Computed values

Calculations on rhombohedral AgBi2RhO6 [R3] with r2SCAN + spin-orbit coupling (remark: The undoped crystal's own electrons and holes change the coefficient by 10 μV/K or more up to 10¹⁹ per cm³ at 300 K, up to 10²⁰ at 600 K and up to 10²¹ at 900 K, and the second set's often at heavier doping and lower temperature too. Those values, of which some even have their sign reversed, hang on the gap, and on giving electrons and holes the same relaxation time. r2SCAN usually makes a gap too narrow. HSE06 gives these bands a gap of 0.86 eV) yield a undoped conductivity over relaxation time (300 K) of 0.064 ×10¹⁸ per Ω m s, a undoped conductivity over relaxation time (600 K) of 1.6 ×10¹⁸ per Ω m s and a undoped conductivity over relaxation time (900 K) of 5.5 ×10¹⁸ per Ω m s.
With r2SCAN + spin-orbit coupling, we obtain for monoclinic YBiS3 [P21/m] a undoped conductivity over relaxation time (900 K) of 0.00070 ×10¹⁸ per Ω m s.